{"compound": "Ti3Te2S4", "space_group": "P-3m1", "system": "(0001) surface", "method": "r2SCAN+rVV10", "work function Φ [eV]": 5.77}
{"compound": "Y3Au2Zn", "space_group": "P4/mmm", "system": "(110) surface, 10.1 Å film", "method": "DFT-PBEsol", "work function Φ [eV]": 3.45}